Within r²SCAN, CeGe4LaNi2 in Amm2 is found to have a ΔHf of -0.79 eV/atom.
Within r²SCAN, Mg12Zn6Ga in R-3 is found to have a spectral width of the indefinite-permittivity range of 0.00 eV and an absorptive part ε2 of the interband dielectric function averaged from 800 to 2500 nm of 87.
Bi2IrMg8 in C2/m was studied in r²SCAN, where its Vzz at the Bi nucleus equals -7.79 ×10²¹ V/m², its magnitude of CQ(Bi) equals 79.5 MHz and its highest nuclear quadrupole resonance frequency of bismuth equals 13.2 MHz.
Within r²SCAN, Fe9Sc2Zr in R-3m is found to have a calculated band-gap energy of 0.00 eV.